Simulation summary

formula  space group  case  experiment  theory  remark  result
Cd3HgTe4  P3m1  neutral vacancy on the Cd sublattice (V_Cd) (site 3 of 3), cell size N_atoms = 32  Cd0.75Hg0.25Te (alloy, F-43m): optical gap 1.03 eV (film, electrodeposited, annealed at 300 C, optical absorption)  DSH  doubtful: the moment doesn't fit the electron count, so bands are partly filled on this k-mesh  calculated widest band gap in the vicinity of the Fermi level 0.791 eV; calculated HOMO-LUMO gap 0.000 eV; cell spin magnetic moment 0.999 Bohr magnetons; largest local magnetic moment (spin contribution) 0.265 Bohr magnetons
Ca3PtIn3Sn2  P-62m  -  -  r²SCAN  -  average volume per atom 25.2 Å³ per atom
La2AgAuGe2  P-6m2  -  -  r²SCAN  -  lanthanum 5d density of states at the Fermi energy per eV per lanthanum atom 0.32; lanthanum 4f density of states at the Fermi energy per eV per lanthanum atom 0.018; silver 4d density of states at the Fermi energy per eV per silver atom 0.025; gold 5d density of states at the Fermi energy per eV per gold atom 0.026; germanium 4s density of states at the Fermi energy per eV per germanium atom 0.003; germanium 4p density of states at the Fermi energy per eV per germanium atom 0.053
CdHfF6  P4/mmm  -  -  SevenNet-0+D3(BJ) (machine-learned potential)  -  lowest optical-branch frequency at the BZ center (negative for an imaginary mode) -94.11 1/cm
YAg2Au4Al  R-3m  -  -  r²SCAN  -  calculated band gap 0.00 eV
Ca3Pd2Au  Cmmm  -  -  r²SCAN  -  rigidity modulus 26.9 GPa; Young's modulus 70.2 GPa; Poisson's ratio (μ) 0.30; D_calc 6.60 g cm⁻³; modulus of hydrostatic compression 59.5 GPa; elastic anisotropy index Aᵁ 0.01
Y2CN2O2  P-3m1  (0001) plane strained biaxially by -1.5%  -  PBEsol  -  lowest optical-branch frequency at the BZ center (negative for an imaginary mode) 118.8 1/cm; average lattice thermal conductivity at 300 K 11.14 W/(m·K); κph(300 K) perpendicular to the c axis 12.76 W/(m·K); c-axis κ_lat at 300 K 7.894 W/(m·K); mean κ_lat of the monoisotopic crystal at T = 300 K 11.14 W/(m·K)
glassy Sc2O3-HfO2-Al2O3 (molar ratio 30.5:47.3:22.1)  -  -  -  r²SCAN+rVV10  a learned potential made the glass  material density 5.758 g cm⁻³; Young's modulus 142.548 GPa; ⟨CN_cation⟩ 5.699; average bond length 2.038 Å; ΔEf -3.617 eV per atom